crystal  case  theory  remark  result
Pt(100)/SrBr2(001) interface  -  r²SCAN+rVV10 with HSE06 band edges  this method failed a lab check: a barrier's change between two metals on one substrate  barrier height ΦBn 3.07 eV; barrier height ΦBp 2.44 eV
InAlAs2(110) contacted by NiSi  -  r²SCAN with HSE06 band edges  this method failed a lab check: a barrier's change between two contacts on one III–V crystal; this method failed a lab check: a barrier's change between two nitrides or other such compounds on Si or Ge  barrier height ΦBn 0.377 eV; barrier height ΦBp 0.983 eV
P63/mmc WB2(0001) on P4/nbm BaAl2Te4(100)  -  r²SCAN+rVV10 with HSE06 band edges  this method failed a lab check: a barrier's change between two metals on one substrate  barrier height ΦBn 1.00 eV; barrier height ΦBp 1.02 eV
Pd5B2(100)/Ge2Sb2Te5(0001) interface  -  r²SCAN+rVV10 with HSE06 band edges  this method failed a lab check: a barrier's change between two metals on one substrate  barrier height ΦBn 0.0868 eV; barrier height ΦBp 0.246 eV
diamond(111) contacted by WIr3  -  r²SCAN with HSE06 band edges  this method failed its lab check  barrier height ΦBn 3.90 eV; barrier height ΦBp 1.40 eV
Ga2AsP(001) contacted by HfSi  -  r²SCAN with HSE06 band edges  this method failed a lab check: a barrier's change between two contacts on one III–V crystal; this method failed a lab check: a barrier's change between two nitrides or other such compounds on Si or Ge  barrier height ΦBn 1.02 eV; barrier height ΦBp 0.792 eV
NbIr(101)/rhombohedral Ga2O3(01-12) interface, lattice match 2  -  r²SCAN+rVV10 with HSE06 band edges  this method failed a lab check: a barrier's change between two metals on one substrate  barrier height ΦBn 0.885 eV; barrier height ΦBp 3.75 eV
RhPb on AlN(000-1)  -  r²SCAN with HSE06 band edges  this method failed its lab check  barrier height ΦBn 3.68 eV; barrier height ΦBp 1.93 eV
Nb(110) bonded to polar orthorhombic hafnia-structured HfO2(110)  -  r²SCAN+rVV10 with HSE06 band edges  -  barrier height ΦBn 1.96 eV
W(110) bonded to YVO4(110)  -  r²SCAN+rVV10 with HSE06 band edges  -  barrier height ΦBn 0.43 eV
ML PtTe2/VSe2 interface  -  r²SCAN+rVV10 with HSE06 band edges  this method failed a lab check: a barrier's change between two contacts, against spectra  barrier height ΦBn 0.812 eV; barrier height ΦBp -0.161 eV
Cu(100)/MgTe2(100) interface  -  r²SCAN+rVV10 with HSE06 band edges  this method failed a lab check: a barrier's change between two metals on one substrate  barrier height ΦBn 0.923 eV; barrier height ΦBp 0.819 eV
Al(111)/Cs2S3(010) interface, lattice match 4  -  r²SCAN+rVV10 with HSE06 band edges  this method failed a lab check: a barrier's change between two metals on one substrate  barrier height ΦBn 1.35 eV; barrier height ΦBp 1.06 eV
F_i at the Y3Si5(0001)/Si(111) interface  1.3×10¹⁴ per cm²  hybrid DFT (HSE06)  an idealized interface; the same calculation in r2SCAN failed its lab check  barrier height for electrons (ΦB,n) 0.18 eV; p-type Schottky barrier height 0.97 eV
MgAu(100)/Ba3SiO5(001) interface  -  r²SCAN+rVV10 with HSE06 band edges  this method failed a lab check: a barrier's change between two metals on one substrate  barrier height ΦBn 1.95 eV; barrier height ΦBp 2.99 eV
Te substituting for Si at the NiSi(010)/Si(001) interface  1.69×10¹⁴ per cm²  hybrid DFT (HSE06)  a nearly equal site gives another shift; this method puts another site lower; a lone dopant may differ; an idealized interface; the same calculation in r2SCAN failed its lab check  barrier height for electrons (ΦB,n) 0.38 eV; p-type Schottky barrier height 0.77 eV
Ag2F(10-10)/NaInSe2(10-14) interface  -  r²SCAN+rVV10 with HSE06 band edges  this method failed a lab check: a barrier's change between two metals on one substrate  barrier height ΦBn 0.391 eV; barrier height ΦBp 1.39 eV
Fm-3m CoSi2(111) on P-43m Cu3TaSe4(110)  -  r²SCAN+rVV10 with HSE06 band edges  this method failed a lab check: a barrier's change between two metals on one substrate  barrier height ΦBn 1.06 eV; barrier height ΦBp 1.34 eV
Co2Al9(101)/MoSe2(0001) interface  -  r²SCAN+rVV10 with HSE06 band edges  this method failed a lab check: a barrier's change between two metals on one substrate  barrier height ΦBn 0.38 eV; barrier height ΦBp 1.02 eV
Ti2AlN(0001)/Al5C3N(0001) interface  -  r²SCAN+rVV10 with HSE06 band edges  this method failed a lab check: a barrier's change between two metals on one substrate  barrier height ΦBn 0.30 eV; barrier height ΦBp 2.01 eV
Rh(111) on BeAl2O4(101) (olivine structure)  -  r²SCAN+rVV10 with HSE06 band edges  -  barrier height ΦBn 4.87 eV
ML MoS2/Ir(110) interface  -  r²SCAN+rVV10 with HSE06 band edges  this method failed a lab check: a barrier's change between two contacts, against spectra  barrier height ΦBn 0.899 eV; barrier height ΦBp 1.18 eV
LaPt2 on GaAs(110)  -  r²SCAN with HSE06 band edges  this method failed its lab check  barrier height ΦBn 0.49 eV; barrier height ΦBp 0.74 eV
Si(111) contacted by SrSi, with Se segregated at the interface  -  r²SCAN with HSE06 band edges  this method failed its lab check  barrier height ΦBn 0.72 eV; barrier height ΦBp 0.40 eV